DFT results

Compound & Space group & Functional & Result \\
\hline
BaYAlS4 & P21/m & r2SCAN+rVV10 & Vzz(Al) 0.83 ×10²¹ V/m²; ηQ(Al) 0.52; Al NQCC (absolute value) 2.93 MHz; highest Al NQR frequency 0.839 MHz \\
TlCeCdBr6 & P-31c & r2SCAN+U & magnitude of the spin contribution to the cerium magnetic moment in the presence of SOC 1.00 μ_B; total spin moment M_spin with spin–orbit coupling (SOC) 0.99 μB per formula unit \\